Cd2Zn2Ti9N8 (space group P-3m1) / r2SCAN meta-GGA / cell volume V (Z = 1) 240.2 Å³
ScAlGe (space group I4/mmm) / OFR2 / cell volume V (12 atoms) 211.6 Å³ / volume per atom 17.63 Å³
Ta2V3Mn (space group R-3m) / r²SCAN+rVV10 / cell volume V (hexagonal axes) 257.6 Å³ / number of formula units Z 3 / volume per atom 14.31 Å³
Bi3HfTiTa11O36 (space group P1) / r²SCANh / cell volume V 645.8 Å³ / number of formula units Z 1
Al3GaSe6 (space group Cm) / PET-MAD-S 1.6 (machine-learned potential) / cell volume V 557.2 Å³ / number of formula units Z 2 / volume per atom 27.86 Å³
CuAu-ordered InGaP2 (space group P-4m2) / SevenNet-l3i5 (machine-learned potential) / cell volume V 94.15 Å³ / number of formula units Z 1
V3Co2P (space group Fd-3m) / r2SCAN meta-GGA / cell volume V 1144 Å³ / number of atoms in the cell 96
L12 Fe3Ge / mBEEF / cell volume V (4 atoms) 47.90 Å³ / volume per atom 11.98 Å³
CeCu2Si2 (space group I4/mmm) / DFT-LDA / cell volume V 153.9 Å³ / number of formula units Z 2
SrLaAlTcO6 (space group P2/m) / r2SCAN meta-GGA / cell volume V 116.9 Å³ / number of formula units Z 1
Eu2NiGa3 (space group P63/mmc) / PBE+U / cell volume V 248.8 Å³ / number of atoms in the cell 12
Pb3Sn2Se2Te3 (space group R3m) / DFT (PBEsol) / cell volume V (hexagonal axes, 30 atoms) 912.7 Å³
Ba2TlNbO6 (space group R-3) / HSE06 hybrid DFT / cell volume V (hexagonal axes) 443.4 Å³ / number of formula units Z 3
Sn2GeSeTe2 (space group P3m1) / DFT (PBE) / cell volume V (Z = 1) 179.3 Å³
Ta3Nb2Zn (space group P4/mmm) / r²SCAN+SOC / cell volume V 103.8 Å³ / number of formula units Z 1 / volume per atom 17.30 Å³
CsAc2Ag5Au (space group P-6m2) / r2SCAN meta-GGA / cell volume V (Z = 1) 269.5 Å³
SnGe2 (space group Imma) / PET-OMat-S (machine-learned potential) / cell volume V (12 atoms) 334.8 Å³
KPrH2 (space group P-3m1) / r2SCAN meta-GGA (remark: doubtful) / cell volume V (Z = 1) 77.45 Å³ / volume per atom 19.36 Å³
Heusler Ni2NbGa (space group Fm-3m) / r²SCAN0 / cell volume V (Z = 4) 205.1 Å³
ordered Cd0.5Zn0.5Te (space group R3m) / MACE-MPA-0 (machine-learned potential) / cell volume V (hexagonal axes) 398.8 Å³ / number of atoms in the cell 12
In4TeSeS2 (space group Cm) / rev-vdW-DF2 / cell volume V 480.9 Å³ / number of formula units Z 2 / volume per atom 30.06 Å³
KLiS (space group P4/nmm) / DFT (PBEsol) / cell volume V 126.1 Å³ / number of formula units Z 2
K2Te5 (space group Cmce) / r²SCAN+rVV10 / cell volume V (Z = 4) 1031 Å³
YIn3N4 (space group Cmmm) / PET-MAD-S 1.6 (machine-learned potential) / cell volume V (16 atoms) 209.2 Å³
Sc3GaC (space group Pm-3m) / r²SCAN+rVV10 / cell volume V 88.50 Å³ / number of formula units Z 1 / volume per atom 17.70 Å³
BaMgCu2P2 (space group P-3m1) / SevenNet-0 (machine-learned potential) / cell volume V 114.4 Å³ / number of formula units Z 1
FeCo3Ni2 (space group P2/m) / r2SCAN meta-GGA / cell volume V (6 atoms) 65.19 Å³
Y2Rh2Au (space group P4/mbm) / r2SCAN meta-GGA / cell volume V 201.3 Å³ / number of atoms in the cell 10
HfTi2GeO8 (space group Immm) / r²SCAN+D3(BJ)-ATM / cell volume V 254.9 Å³ / number of atoms in the cell 24
CaCuSi (space group P63/mmc) / r2SCAN meta-GGA / cell volume V (Z = 2) 120.6 Å³ / volume per atom 20.10 Å³
Li3YS3 (space group R-3) / r2SCAN meta-GGA / cell volume V (hexagonal axes) 811.4 Å³ / number of atoms in the cell 42
HfO2 (space group Pbca) / TPSS / cell volume V 314.7 Å³ / number of formula units Z 8